Calculated properties

formula	space group	functional	result
Cd(OH)2	Pmn21	r2SCAN+D3	volume of the conventional unit cell (Z = 2) 96.70 Å³; volume per atom 9.670 Å³
Zr4TeSe	C2/m, No. 12	SevenNet-0 (machine-learned potential)	volume of the unit cell (24 atoms) 560.0 Å³